First-principles data

Hf3TaSb4 (R3) by DFT-HSE06 → bulk modulus calculated with the HSE06 hybrid functional 130 GPa, shear modulus calculated with the HSE06 hybrid functional 68 GPa, E (HSE06) 174 GPa